Calculated properties

Crystal; Symmetry; System; Theory; Remark; Result; experiment
CaFeGe2O6; C2/c; -; r2SCAN+U and HSE06; -; "strongest infrared line 340 cm-1; strongest infrared line's intensity 1046 km/mol; total infrared intensity 5890 km/mol; highest polar longitudinal frequency 874 cm-1"; -
Ca2PdGe2 (calcium palladium germanide); C2/m; -; r²SCAN; -; "elastic constant (C11) 108 GPa; elastic constant (C12) 44.2 GPa; elastic constant (C13) 46.1 GPa; elastic constant (C22) 132 GPa; elastic constant (C23) 40.7 GPa; elastic constant (C33) 115 GPa"; -
Mg4Nb2O9 (magnesium niobium oxide); P-3c1; -; r²SCAN; -; electron effective mass 1.69 m_e; -
B2NP; Pmc21; +2.4% biaxial strain parallel to (001); r2SCAN0; -; computed smallest direct gap 2.669 eV; -
WFe4Ge (tungsten iron germanide); Imma; -; r²SCAN; -; "electrons per atom (filled shells, Ge 4p) 3.3; band centre from the Fermi level (filled shells, Ge 4p) -4.51 eV"; -
Sr2PdLiAs2 (strontium palladium lithium arsenide); P-6m2; -; OFR2; -; density of states within about 0.2 eV of the Fermi level 0.522 states/eV per atom; -
Na5P3O10; C2/c; -; r²SCAN; -; "strongest infrared line 873 cm-1; strongest infrared line's intensity 1164 km/mol; total infrared intensity 8028 km/mol; highest polar longitudinal frequency 1246 cm-1"; -
MgZr6Te2; P-62m; -; r²SCAN; -; bulk modulus 104 GPa; -
Mn2W2O9 (manganese tungsten oxide); C2/c; -; r²SCAN; -; "largest atomic moment 3.12 μB; magnetisation 0.00 T; lead of parallel spins over the best other order -66 meV per magnetic atom"; -
cubic GeTe(100) covered by bcc Nb(100); -; -; r2SCAN+rVV10 with HSE06 band edges; this method failed a lab check: a barrier's change between two metals on one substrate; "electron barrier 0.43 eV; hole barrier -0.15 eV"; -
BaLa2Se4; I-42d; holes; HSE06 with spin–orbit coupling; -; "Seebeck coefficient at 300 K (doping 1e+18 per cm³) 506 μV/K; Seebeck coefficient at 300 K (doping 1e+19 per cm³) 316 μV/K; Seebeck coefficient at 300 K (doping 1e+20 per cm³) 174 μV/K; Seebeck coefficient at 300 K (doping 1e+21 per cm³) 79 μV/K"; -
C8H8Br4; P21/c; +1.5% biaxial strain parallel to (001); r2SCAN+D4+SOC; -; computed smallest direct gap 3.681 eV; -
Mg2LaNbO6 (magnesium lanthanum niobium oxide); R3; -; GGA-PBEsol; -; elastic Debye temperature 494.7 K; -
Na3As-type sodium antimonide; -; -; r2SCAN+rVV10 and r2SCAN; -; mean longitudinal polar phonon 19 meV; -
Cs2CaV2O7 (cesium calcium vanadium oxide); P21/c; -; r²SCAN; -; formation energy -2.74 eV/atom; -
L12 tantalum trialuminide; -; -; r²SCAN; -; computed band gap 0.00 eV; TaAl3 (I4/mmm): band gap 0 eV (metallic, no gap)
Y-Rh compound Y5Rh3; P-1; -; r²SCAN; -; "mean Bader charge (Y) 1.42 e; mean Bader charge (Rh) -2.36 e"; -
rhombohedral titanium trifluoride; -; -; r2SCANh; -; magnetic moment 0.25 μB/atom; -
Cs2U3Se8; C2/m; -; r2SCAN+rVV10; -; "hole mass (along b) 0.44 m_e; hole mass (along c) 19 m_e"; -
Pd-Au-Zn compound Pd4AuZn3; P4/mmm; -; r²SCAN; -; volume 14.6 Å³/atom; -
Rb2PbNpS4 (rubidium lead neptunium sulfide); P2/m; -; r2SCAN+rVV10 shifted to the HSE06 gap; -; "refractive index at 589 nm (perpendicular to the ab plane) 2.33; refractive index at 589 nm (along b) 2.65; refractive index at 589 nm (along a) 2.70"; -
NaPuO2; C2/c; -; r2SCAN+U; -; "nearest neighbours (Pu–O) 2.37 Å; nearest neighbours (Na–O) 2.44 Å"; -
Sr3Ta2TiO9; P-3m1; -; MS-PBEl; -; density of states within about 0.4 eV of the Fermi level 0.228 states/eV per atom; -
a-Sn–Ge–Te (5 at.% Sn, 36 at.% Ge and 59 at.% Te); -; -; r²SCAN; a learned potential made the glass; static dielectric constant 32.038; -
Mg3Rh5Si2 (magnesium rhodium silicide); P4/mbm; -; r²SCAN; -; computed band gap 0.00 eV; -
Ba2Zn2Ga2Cr7Sn2O22; P-3m1; -; r2SCAN+U; -; "sizes of spin moments (with spin-orbit coupling, Cr) 2.34 μB; net spin moment (with spin-orbit coupling) 14.00 μB per formula unit"; -
zinc diarsenide; P21/c; As-site Te (Te(As)), 4e (0.39, 0.58, 0.72); r2SCAN with HSE06 band edges; -; emission width at 300 K (hole capture at charge 0) 0.25 eV; -
Ca3AlN3 (calcium aluminum nitride); P21/c; Al-on-N antisite defect (Al(N)), 4e (0.34, 0.07, 0.68); HSE; -; "transition level above valence band (+4/+3) 1.58 eV; transition level below conduction band (+4/+3) 2.06 eV; transition level above valence band (+3/+1) 2.18 eV; transition level below conduction band (+3/+1) 1.46 eV; transition level above valence band (-1/-2) 2.89 eV; transition level below conduction band (-1/-2) 0.75 eV"; -
NaTl2GdF6; I4/m; -; r²SCAN; -; "electron mass (in the ab plane) 0.43 m_e; electron mass (along c) 0.83 m_e"; -
WC-type niobium nitride; -; partner: Zn(0001), face: (0 0 1); r2SCAN+rVV10; -; "work of adhesion to Zn(0001) by r2SCAN+rVV10 3.51 J/m²; wetting ratio with Zn(0001) by r2SCAN+rVV10 2.95"; -
Ag2PdCr2S6; C2/m; -; r2SCAN with spin–orbit coupling; -; orbital moments (spins along b, Cr) -0.022 μB; -
AgCuGa2Se4 (silver copper gallium selenide); I-4; (102) facet, terminated by Se over AgCuGa2Se2; r²SCAN; -; "mean surface energy 0.41 J/m²; mean tensile surface stress averaged over directions 0.4 N/m"; -